First-principles data

AlAsO4 in P21 by MACE-MPA-0 (machine-learned potential) => unit cell volume 204.1 Å³, number of atoms in the cell 12, volume per atom 17.01 Å³
Na2CePrSe4 in P2/m by r2SCAN+rVV10 => unit cell volume (Z = 1) 218.9 Å³
Y6Rh2Au in Immm by r²SCAN => unit cell volume (36 atoms) 909.7 Å³
3R-MoS2 in R3m by optB88-vdW => unit cell volume (hexagonal axes) 165.1 Å³, number of atoms in the cell 9